First-principles data

formula	space group	method	result
Sc2Pt3	Fdd2	r²SCAN	conventional cell volume 696.0 Å³; number of formula units Z 8; volume per atom 17.40 Å³
HfAl4C4	P-3m1, #164	r²SCAN	conventional cell volume 210.1 Å³; number of formula units Z 2
Ga5NSb4	Imm2, #44	GGA-PBEsol	conventional cell volume 484.6 Å³; number of atoms in the cell 20
Ca3InN3	Cmcm, #63	r²SCAN	conventional cell volume 478.2 Å³; number of formula units Z 4